Simulation summary

Crystal & Symmetry & Case & Functional & Remark & Result \\
\hline
alpha-As2Te3 & C2/m & As_Te center, 4i, frac. coords. 0.28 0 0.34, growth conditions minimizing the defect's E_form & r2SCAN+rVV10 with HSE06 band edges & - & E_form at the VBM (q = +1) 0.92 eV; E_form at the VBM (q = 0) 0.79 eV; E_form at the VBM (q = -1) 0.79 eV \\
Sr2Cu2O5 & Pbam & n-type conduction & r2SCAN + SOC & The undoped crystal's own electrons and holes change the coefficient by 10 μV/K or more up to 10²¹ per cm³ at 300 K, up to 10²¹ at 600 K and up to 10²¹ at 900 K, and the second set's often at heavier doping and lower temperature too. Those values hang on the overlap, and on giving electrons and holes the same relaxation time. r2SCAN can close a real gap & S (300 K, doping 1e+18 cm⁻³) -17 μV K⁻¹; S (300 K, doping 1e+19 cm⁻³) -18 μV K⁻¹; S (300 K, doping 1e+20 cm⁻³) -19 μV K⁻¹; S (300 K, doping 1e+21 cm⁻³) -24 μV K⁻¹ \\
Mo2GeSi3 & P4/mmm & - & r²SCAN & - & formation energy -0.36 eV/atom \\
WAl2C2 & P-6m2 & - & HSE06 & - & average volume per atom 11.5 Å³ per atom \\
Cu2MgSiTe4 & I-4 & - & HSE06 & - & formation energy -0.40 eV/atom \\
Zn(0001) on top of Ta(110), lattice match 2 & - & - & r2SCAN+rVV10 & - & interfacial work of separation 3.29 J/m^2; shortest distance across the interface 2.74 Å; Φ(Zn) − Φ(Ta) -0.586 eV \\
FrOH·H2O & Cmc21 & - & r²SCAN & - & minimum O–H interatomic distance 0.97 Å; minimum Fr–O interatomic distance 3.18 Å \\
CrNi6Rh2 & C2/m & - & r²SCAN & - & mean Bader atomic volume of chromium 9.6 Å3; mean Bader atomic volume of nickel 10.8 Å3; mean Bader atomic volume of rhodium 14.9 Å3 \\
Mo2TeSe2S & P3m1 & - & HSE06 + SOC & - & undoped Seebeck coefficient α at 300 K (scattering rate ∝ DOS) -43 μV K⁻¹; undoped Seebeck coefficient α at 600 K (scattering rate ∝ DOS) -68 μV K⁻¹; undoped Seebeck coefficient α at 900 K (scattering rate ∝ DOS) -70 μV K⁻¹ \\
Heusler MnCo2Si & - & (110) biaxial strain, ε = +4.5% & HSE06 & - & minimum optical phonon frequency ω_min at the Γ point (imaginary modes negative) 208.3 cm⁻¹ \\
Dy2Ir2Sn & P4/mbm & - & r²SCAN & - & mass density 12.99 g/cm3; signed distance to the hull of all other phases (positive above) 138 meV/atom; density of states at the Fermi energy 0.58 per eV per atom \\
Ca2Ta2O7(100) on top of Ca4P2O(001) & - & - & r2SCAN+rVV10 & - & interfacial work of separation 1.54 J/m^2; shortest distance across the interface 2.21 Å; interface dipole potential step ΔV 0.42 eV \\
ML WS2/a-Al0.8Zn0.2O1.4 interface & - & - & r2SCAN with hybrid band edges & a learned potential made the glass; this method failed its lab check & ΔE_c (Al0.8Zn0.2O1.4 relative to WS2) 1.305 eV; ΔE_v (barrier for holes) 3.057 eV \\
Cu4As & I4/m & -1.2% uniaxial strain along [110] & r2SCAN+D3(BJ) & - & average volume per atom 12.2 Å³ per atom \\
SbHSF10 & P21/c & - & r2SCAN+rVV10 & - & 3p-projected electron count per S site in the occupied bands 1.8; centre of gravity of the occupied S 3p states with respect to the top of the valence band -5.91 eV; 2p-projected electron count per F site in the occupied bands 5.4; centre of gravity of the occupied F 2p states with respect to the top of the valence band -2.16 eV \\
KAu2AsS4 & I222 & - & r2SCAN+rVV10 & - & average volume per atom 25.2 Å³ per atom \\